With r2SCAN+U, we obtain for orthorhombic Ba2UO4 [Pbam, no. 55] an energy above the convex hull of 0.0 meV atom⁻¹ and a density ρ of 7.34 g/cm3.
Calculations on tetragonal C6H2Ag2N2O4 [P4_3, no. 78] with r2SCAN+rVV10 yield an energy above the convex hull of 264 meV atom⁻¹, a cohesion energy of 5.24 eV/atom and a density ρ of 3.80 g/cm3.
Calculations on tetragonal BaLaCuRuO6 [I-4, no. 82] with r2SCAN+U yield an energy above the convex hull of 31 meV atom⁻¹ and a density ρ of 7.02 g/cm3.
Experiment gives Cr(OH)3 (amorphous) a density of 2.9 g/cm³. Calculations on rhombohedral Cr(OH)3 [R-3, no. 148] with r2SCAN+U yield an energy above the convex hull of 0.0 meV atom⁻¹ and a density ρ of 3.30 g/cm3.
Calculations on triclinic C13H14CoN2O8S2 [P-1, no. 2] with r2SCAN+rVV10 yield an energy above the convex hull of 203 meV atom⁻¹, a cohesion energy of 4.89 eV/atom and a density ρ of 1.83 g/cm3.
With r2SCAN+U, we obtain for Na3MnCl6 [P21/c] an energy above the convex hull of 18 meV atom⁻¹ and a density ρ of 2.45 g/cm3.
With r2SCAN+rVV10, we obtain for triclinic C8H9NO3 [P-1, no. 2] an energy above the convex hull of 186 meV atom⁻¹, a cohesion energy of 4.92 eV/atom and a density ρ of 1.55 g/cm3.
Calculations on rhombohedral CrSn3(PO4)6 [R3, no. 146] with r2SCAN meta-GGA yield an energy above the convex hull of 68 meV atom⁻¹, a cohesion energy of 5.10 eV/atom, a density ρ of 3.58 g/cm3 and an E_form (SOC) of -2.102 eV/atom.
With r2SCAN+U, we obtain for trigonal CrSbPoO6 [P-31c, no. 163] an energy above the convex hull of 17 meV atom⁻¹, a density ρ of 7.18 g/cm3 and an E_form (SOC) of -1.624 eV/atom.
Calculations on trigonal LiMgCrF6 [P-31c, no. 163] with r2SCAN+U yield an energy above the convex hull of 11 meV atom⁻¹ and a density ρ of 3.53 g/cm3.
Calculations on Li4(OH)3Cl [P21/m] with r2SCAN meta-GGA yield an energy above the convex hull of 0.0 meV atom⁻¹, a cohesion energy of 3.83 eV/atom and a density ρ of 1.57 g/cm3.
Calculations on triclinic Rb2SbBrCl6 [P-1, no. 2] with r2SCAN+rVV10 yield an energy above the convex hull of 62 meV atom⁻¹, a cohesion energy of 2.81 eV/atom, a density ρ of 2.88 g/cm3 and an E_form (SOC) of -1.430 eV/atom.
In the lab, CaWO4 (I41/a) shows a density of 6 g/cm³ (scheelite, approximate) and a formation enthalpy of -392.5 kcal/mol, or -2.837 eV/atom (298 K). Calculations on tetragonal CaWO4 (calcium wolframate) [I4_1/a, no. 88] with r2SCAN meta-GGA yield an energy above the convex hull of 0.0 meV atom⁻¹, a cohesion energy of 6.44 eV/atom, a density ρ of 6.13 g/cm3 and an E_form (SOC) of -2.867 eV/atom.
With r2SCAN+rVV10, we obtain for Ag2MoO2F4 [C2/m] an energy above the convex hull of 109 meV atom⁻¹, a cohesion energy of 4.18 eV/atom and a density ρ of 5.89 g/cm3.
Calculations on tetragonal DyPaN2Se [I4mm, no. 107] with r2SCAN meta-GGA (remark: 4f levels left out) yield an energy above the convex hull of 0.0 meV atom⁻¹ and a density ρ of 9.08 g/cm3.
With r2SCAN+rVV10, we obtain for monoclinic Ba5SiO4Br6 (barium bromosilicate) [C2/c, no. 15] an energy above the convex hull of 0.0 meV atom⁻¹, a cohesion energy of 5.17 eV/atom and a density ρ of 4.88 g/cm3.